First-principles data

Crystal & Space group & Method & Computed band gap [eV] \\
\hline
YCu2As2 & P-3m1 & AM05 & 0.0 \\